DFT results

Within r²SCAN0, BaMgF4 (I41/a) is found to have a volume of the unit cell (Z = 4) of 388.8 Å³.
In (Im-3m) was studied in PBEsol, where its unit cell volume equals 51.55 Å³ and its number of atoms in the cell equals 2.